DFT results

| crystal | space group | functional | remark | net moment [μB/formula unit] |
|---|---|---|---|---|
| Fe2AuNi | P2/m | PBE | another spin order may be lower | 6.12 |
| VNiGa | I4mm | r2SCAN | - | 0.00 |